Simulation summary

| crystal | space group | method | result |
|---|---|---|---|
| KBe₂B₂O₄(BO₃) | Pmn2₁ | r²SCAN | unit cell volume 582.9 Å³; number of atoms in the cell 52 |
| B5AsN4 | P21 | r2SCAN+rVV10 | unit cell volume 194.4 Å³; number of atoms in the cell 20; volume per atom 9.720 Å³ |
| V₂MoCrN₄ | P6̄m2 | vdW-DF3-opt1 | unit cell volume 69.94 Å³; number of formula units Z 1; volume per atom 8.743 Å³ |
| Li₂CrO₄ | I4̄2d | PBEsol | unit cell volume 324.0 Å³; number of formula units Z 4 |
| YGaPSb | Pmm2 | PET-OMAD-S (machine-learned potential) | unit cell volume (Z = 1) 115.5 Å³ |
| LiAgIn2Se4 | Fmm2 | PBEsol | unit cell volume (32 atoms) 844.3 Å³; volume per atom 26.39 Å³ |
| WMoSSe3 | P3m1 | PBE+D3(BJ) | unit cell volume (6 atoms) 114.9 Å³ |
| Sr2NiCu | P63/mmc | r2SCAN+rVV10 | unit cell volume (Z = 2) 235.2 Å³ |
| YPt₂Al | P6₃/mmc | r2SCAN+SOC | unit cell volume (Z = 2) 148.5 Å³ |
| Bi₅SbSe₂Te₇ | Cm | rVV10 | unit cell volume (Z = 2) 1034 Å³ |
| LuSeO₃F | P2₁/m | HSE06 | unit cell volume 193.8 Å³; number of formula units Z 2; volume per atom 16.15 Å³ |
| YAuP | P6̄m2 | SevenNet-0 (machine-learned potential) | unit cell volume (Z = 1) 61.55 Å³ |
| CaO | Pm-3m | LDA | unit cell volume (2 atoms) 23.13 Å³ |
| Ag₇CuAu | Cm | r²SCAN | unit cell volume 300.9 Å³; number of atoms in the cell 18 |
| HgSnSTe | C2/m | SG4 | unit cell volume 400.2 Å³; number of atoms in the cell 16 |
| Sc₄SbS₃ | Pmm2 | MACE-MPA-0 (machine-learned potential) | unit cell volume 161.5 Å³; number of formula units Z 1 |
| LiBH₄ | F4̄3m | r²SCAN | unit cell volume (24 atoms) 198.7 Å³ |
| rock-salt VC | Fm3̄m | PBEsol | unit cell volume (Z = 4) 69.72 Å³; volume per atom 8.715 Å³ |
| Ga₃O₄ | C2/m | r²SCAN | unit cell volume 362.6 Å³; number of formula units Z 4 |
| TiNbC₂ | P4/mmm | revPBE | unit cell volume 43.66 Å³; number of atoms in the cell 4 |
| ZrV₂C₂ | R3̄m | r²SCAN | unit cell volume (hexagonal axes) 177.5 Å³; number of atoms in the cell 15 |
| InAlN₂ | P3m1 | PBEsol | unit cell volume (8 atoms) 103.0 Å³; volume per atom 12.87 Å³ |
| Cs2ZnCl4 | I4/mmm | PET-OMat-S (machine-learned potential) | unit cell volume 456.7 Å³; number of formula units Z 2 |
| Cu₄TaO₄ | P2/c | r²SCAN | unit cell volume (18 atoms) 231.3 Å³ |